r2SCAN+rVV10, against HSE06's band edges run on CuHgBeGaTe4 (I-4), interstitial H finished: defect donor level below the conduction band edge = 0.76 eV, acceptor transition level relative to the valence band maximum = 0.40 eV, depth of the defect's deepest level from the nearer band edge = 0.40 eV, formation energy of interstitial H⁺ with the Fermi level at the valence band maximum = 1.51 eV